With r²SCAN+rVV10, we obtain for Ca$_{2}$SrBaSb$_{2}$O [I4mm, no. 107] (absolute temperature 600 K) a κ$_{lat}$ of 1.9 W m⁻¹ K⁻¹, a κ$_{L}$ (isotopically pure) of 1.9 W m⁻¹ K⁻¹, a polycrystalline lattice thermal conductivity (100 nm grain size) of 1.5 W m⁻¹ K⁻¹, a lattice heat diffusivity of 1.3 mm²/s, an isochoric volumetric heat capacity of 1.42 MJ/(m³ K) and a heat-capacity-weighted mean anharmonic linewidth relative to frequency (%) of 5.6.

Calculations on VSr$_{2}$N$_{3}$ [C2/c, no. 15] (absolute temperature 600 K) with DFT (r2SCAN) yield a lattice contribution to the thermal conductivity parallel to a of 1.5 W m⁻¹ K⁻¹, a κ$_{ph}$ ∥ b of 0.95 W m⁻¹ K⁻¹ and a phonon thermal conductivity parallel to c of 1.1 W m⁻¹ K⁻¹.

With DFT (r2SCAN), we obtain for Sr3N2 [R-3] (at 300 K) a κ$_{lat}$ of 3.2 W m⁻¹ K⁻¹, a κ$_{L}$ (isotopically pure) of 3.2 W m⁻¹ K⁻¹, a polycrystalline lattice thermal conductivity (100 nm grain size) of 2.3 W m⁻¹ K⁻¹, a lattice heat diffusivity of 2.0 mm²/s, an isochoric volumetric heat capacity of 1.58 MJ/(m³ K) and a heat-capacity-weighted mean anharmonic linewidth relative to frequency (%) of 3.7.

With r²SCAN+U, we obtain for ZnNi4O5 [C2/m] (at 600 K) a κ$_{lat}$ of 8.7 W m⁻¹ K⁻¹, a κ$_{L}$ (isotopically pure) of 8.7 W m⁻¹ K⁻¹, a polycrystalline lattice thermal conductivity (100 nm grain size) of 5.7 W m⁻¹ K⁻¹, a lattice heat diffusivity of 2.0 mm²/s, an isochoric volumetric heat capacity of 4.24 MJ/(m³ K) and a heat-capacity-weighted mean anharmonic linewidth relative to frequency (%) of 5.2.

Calculations on Zr$_{3}$Gd$_{4}$O$_{12}$ [P$\bar{1}$, no. 2] (absolute temperature 300 K) with DFT (r2SCAN) yield a κ$_{lat}$ of 2.9 W m⁻¹ K⁻¹, a κ$_{L}$ (isotopically pure) of 2.9 W m⁻¹ K⁻¹, a polycrystalline lattice thermal conductivity (100 nm grain size) of 2.1 W m⁻¹ K⁻¹, a lattice heat diffusivity of 1.2 mm²/s, an isochoric volumetric heat capacity of 2.44 MJ/(m³ K) and a heat-capacity-weighted mean anharmonic linewidth relative to frequency (%) of 3.0.

Calculations on HfY$_{2}$S$_{5}$ [Pnma, no. 62] (absolute temperature 600 K) with DFT (r2SCAN) yield a κ$_{lat}$ of 1.8 W m⁻¹ K⁻¹, a κ$_{L}$ (isotopically pure) of 1.8 W m⁻¹ K⁻¹, a polycrystalline lattice thermal conductivity (100 nm grain size) of 1.4 W m⁻¹ K⁻¹, a lattice heat diffusivity of 0.89 mm²/s, an isochoric volumetric heat capacity of 2.00 MJ/(m³ K) and a heat-capacity-weighted mean anharmonic linewidth relative to frequency (%) of 3.7.

Calculations on Cd4Te3Se [Pmm2] (at 300 K) with r²SCAN+rVV10 yield a κ$_{lat}$ of 3.8 W m⁻¹ K⁻¹, a κ$_{L}$ (isotopically pure) of 3.8 W m⁻¹ K⁻¹, a polycrystalline lattice thermal conductivity (100 nm grain size) of 1.8 W m⁻¹ K⁻¹, a lattice heat diffusivity of 3.1 mm²/s, an isochoric volumetric heat capacity of 1.22 MJ/(m³ K) and a heat-capacity-weighted mean anharmonic linewidth relative to frequency (%) of 3.1.

With r²SCAN+U, we obtain for Ni2GaSbO6 [R3] (at 300 K) a lattice contribution to the thermal conductivity parallel to a of 13 W m⁻¹ K⁻¹, a κ$_{ph}$ ∥ b of 13 W m⁻¹ K⁻¹ and a phonon thermal conductivity parallel to c of 14 W m⁻¹ K⁻¹.

Calculations on Ga(SO4)F [P-1, No. 2] (absolute temperature 300 K) with DFT (r2SCAN) yield a κ$_{lat}$ of 5.0 W m⁻¹ K⁻¹, a κ$_{L}$ (isotopically pure) of 5.0 W m⁻¹ K⁻¹, a polycrystalline lattice thermal conductivity (100 nm grain size) of 3.8 W m⁻¹ K⁻¹, a lattice heat diffusivity of 2.1 mm²/s, an isochoric volumetric heat capacity of 2.39 MJ/(m³ K) and a heat-capacity-weighted mean anharmonic linewidth relative to frequency (%) of 2.0.

With DFT (r2SCAN), we obtain for ZnGeF6 [P-31c] (at 300 K) a lattice contribution to the thermal conductivity parallel to a of 4.3 W m⁻¹ K⁻¹, a κ$_{ph}$ ∥ b of 4.3 W m⁻¹ K⁻¹ and a phonon thermal conductivity parallel to c of 5.9 W m⁻¹ K⁻¹.

With DFT (r2SCAN), we obtain for PtCa$_{3}$O$_{6}$ [R$\bar{3}$, no. 148] (absolute temperature 300 K) (remark: metallic, and in good metals electrons carry most of the heat; the lattice part leaves out scattering by electrons, so may be too high) a κ$_{lat}$ of 6.6 W m⁻¹ K⁻¹, a κ$_{L}$ (isotopically pure) of 6.6 W m⁻¹ K⁻¹, a polycrystalline lattice thermal conductivity (100 nm grain size) of 3.9 W m⁻¹ K⁻¹, a lattice heat diffusivity of 2.8 mm²/s, an isochoric volumetric heat capacity of 2.39 MJ/(m³ K) and a heat-capacity-weighted mean anharmonic linewidth relative to frequency (%) of 1.8.

With r²SCAN+rVV10, we obtain for tellurium(IV) oxide (TeO$_{2}$) [C2/c, no. 15] (absolute temperature 300 K) a lattice contribution to the thermal conductivity parallel to a of 4.9 W m⁻¹ K⁻¹, a κ$_{ph}$ ∥ b of 2.5 W m⁻¹ K⁻¹ and a phonon thermal conductivity parallel to c of 11 W m⁻¹ K⁻¹. When TeO2 (paratellurite, P41212) is measured, the thermal conductivity is 3 W/(m K) (in the basal plane) and the thermal conductivity is 3 W/(m K) (single crystal).

Calculations on Cr$_{2}$Ti [Fd$\bar{3}$m, no. 227] (absolute temperature 600 K) with DFT (r2SCAN) (remark: metallic, and in good metals electrons carry most of the heat; by r2SCAN, their part is 52 W/(m K) at 300 K; the lattice part leaves out scattering by electrons, so may be too high) yield a κ$_{lat}$ of 54 W m⁻¹ K⁻¹, a κ$_{L}$ (isotopically pure) of 62 W m⁻¹ K⁻¹, a polycrystalline lattice thermal conductivity (100 nm grain size) of 35 W m⁻¹ K⁻¹, a lattice heat diffusivity of 18 mm²/s, an isochoric volumetric heat capacity of 3.04 MJ/(m³ K) and a heat-capacity-weighted mean anharmonic linewidth relative to frequency (%) of 0.21.

With DFT (r2SCAN), we obtain for AlAgGeO$_{4}$ [I$\bar{4}$, no. 82] (absolute temperature 300 K) a lattice contribution to the thermal conductivity parallel to a of 3.1 W m⁻¹ K⁻¹, a κ$_{ph}$ ∥ b of 3.1 W m⁻¹ K⁻¹ and a phonon thermal conductivity parallel to c of 2.7 W m⁻¹ K⁻¹.

With r²SCAN+U, we obtain for BaTm2NiO5 [Immm, No. 71] (absolute temperature 300 K) a κ$_{lat}$ of 3.5 W m⁻¹ K⁻¹, a κ$_{L}$ (isotopically pure) of 3.5 W m⁻¹ K⁻¹, a polycrystalline lattice thermal conductivity (100 nm grain size) of 2.8 W m⁻¹ K⁻¹, a lattice heat diffusivity of 1.3 mm²/s, an isochoric volumetric heat capacity of 2.62 MJ/(m³ K) and a heat-capacity-weighted mean anharmonic linewidth relative to frequency (%) of 4.8.

Calculations on MnSr$_{2}$N$_{3}$ [Cmce, no. 64] (absolute temperature 600 K) with DFT (r2SCAN) yield a κ$_{lat}$ of 2.0 W m⁻¹ K⁻¹, a κ$_{L}$ (isotopically pure) of 2.0 W m⁻¹ K⁻¹, a polycrystalline lattice thermal conductivity (100 nm grain size) of 1.7 W m⁻¹ K⁻¹, a lattice heat diffusivity of 0.80 mm²/s, an isochoric volumetric heat capacity of 2.50 MJ/(m³ K) and a heat-capacity-weighted mean anharmonic linewidth relative to frequency (%) of 5.0.

Calculations on orthorhombic perovskite strontium zirconium oxide [Pnma, no. 62] (absolute temperature 300 K) with DFT (r2SCAN) yield a κ$_{lat}$ of 3.8 W m⁻¹ K⁻¹, a κ$_{L}$ (isotopically pure) of 3.9 W m⁻¹ K⁻¹, a polycrystalline lattice thermal conductivity (100 nm grain size) of 2.9 W m⁻¹ K⁻¹, a lattice heat diffusivity of 1.6 mm²/s, an isochoric volumetric heat capacity of 2.45 MJ/(m³ K) and a heat-capacity-weighted mean anharmonic linewidth relative to frequency (%) of 3.1. Measurements on it find a thermal conductivity of 0.0226 W/(cm K) (ceramic, 298.2 K, 88% dense).

Calculations on W3MoSe8 [P-6m2] (at 300 K) with r²SCAN+rVV10 yield a κ$_{lat}$ of 37 W m⁻¹ K⁻¹, a κ$_{L}$ (isotopically pure) of 41 W m⁻¹ K⁻¹, a polycrystalline lattice thermal conductivity (100 nm grain size) of 15 W m⁻¹ K⁻¹, a lattice heat diffusivity of 20 mm²/s, an isochoric volumetric heat capacity of 1.85 MJ/(m³ K) and a heat-capacity-weighted mean anharmonic linewidth relative to frequency (%) of 0.23.

With DFT (r2SCAN), we obtain for In$_{8}$PtO$_{8}$ [Fm$\bar{3}$m, no. 225] (absolute temperature 600 K) a κ$_{lat}$ of 5.6 W m⁻¹ K⁻¹, a κ$_{L}$ (isotopically pure) of 5.6 W m⁻¹ K⁻¹, a polycrystalline lattice thermal conductivity (100 nm grain size) of 3.4 W m⁻¹ K⁻¹, a lattice heat diffusivity of 2.2 mm²/s, an isochoric volumetric heat capacity of 2.49 MJ/(m³ K) and a heat-capacity-weighted mean anharmonic linewidth relative to frequency (%) of 4.1.

Calculations on SnCa$_{2}$S$_{4}$ [Pnma, no. 62] (absolute temperature 300 K) with r²SCAN+rVV10 yield a κ$_{lat}$ of 3.6 W m⁻¹ K⁻¹, a κ$_{L}$ (isotopically pure) of 3.6 W m⁻¹ K⁻¹, a polycrystalline lattice thermal conductivity (100 nm grain size) of 2.2 W m⁻¹ K⁻¹, a lattice heat diffusivity of 2.5 mm²/s, an isochoric volumetric heat capacity of 1.43 MJ/(m³ K) and a heat-capacity-weighted mean anharmonic linewidth relative to frequency (%) of 1.6.

Calculations on Ba2MgAs2 [Cmc21] (at 300 K) with r²SCAN+rVV10 yield a lattice contribution to the thermal conductivity parallel to a of 2.8 W m⁻¹ K⁻¹, a κ$_{ph}$ ∥ b of 1.4 W m⁻¹ K⁻¹ and a phonon thermal conductivity parallel to c of 2.0 W m⁻¹ K⁻¹.

Calculations on δ-germanium(IV) sulfide (absolute temperature 300 K) with r²SCAN+rVV10 yield a κ$_{lat}$ of 1.9 W m⁻¹ K⁻¹, a κ$_{L}$ (isotopically pure) of 1.9 W m⁻¹ K⁻¹, a polycrystalline lattice thermal conductivity (100 nm grain size) of 1.4 W m⁻¹ K⁻¹, a lattice heat diffusivity of 1.3 mm²/s, an isochoric volumetric heat capacity of 1.51 MJ/(m³ K) and a heat-capacity-weighted mean anharmonic linewidth relative to frequency (%) of 0.77.

With r²SCAN+rVV10, we obtain for Sr$_{3}$Si$_{2}$P$_{4}$ [C2/c, no. 15] (absolute temperature 600 K) a κ$_{lat}$ of 1.8 W m⁻¹ K⁻¹, a κ$_{L}$ (isotopically pure) of 1.8 W m⁻¹ K⁻¹, a polycrystalline lattice thermal conductivity (100 nm grain size) of 1.3 W m⁻¹ K⁻¹, a lattice heat diffusivity of 1.1 mm²/s, an isochoric volumetric heat capacity of 1.62 MJ/(m³ K) and a heat-capacity-weighted mean anharmonic linewidth relative to frequency (%) of 2.8.

With r²SCAN+U, we obtain for GaMnTeO$_{6}$ [C2/c, no. 15] (absolute temperature 600 K) a κ$_{lat}$ of 4.1 W m⁻¹ K⁻¹, a κ$_{L}$ (isotopically pure) of 4.1 W m⁻¹ K⁻¹, a polycrystalline lattice thermal conductivity (100 nm grain size) of 3.4 W m⁻¹ K⁻¹, a lattice heat diffusivity of 1.1 mm²/s, an isochoric volumetric heat capacity of 3.55 MJ/(m³ K) and a heat-capacity-weighted mean anharmonic linewidth relative to frequency (%) of 3.2.